Hf2Co3Si4 (space group Pbcn) by r2SCAN meta-GGA => states at Fermi level with spin-orbit coupling 0.50 per eV per atom, cohesive energy with spin-orbit coupling 5.65 eV/atom
AgIn2PSe2 (space group I-4m2) by r2SCAN+rVV10 and r2SCAN => electron Frohlich coupling 0.141, electron polaron binding 4.0 meV, electron polaron mass 0.057 m_e, hole Frohlich coupling 0.410, hole polaron binding 12 meV, hole polaron mass 0.60 m_e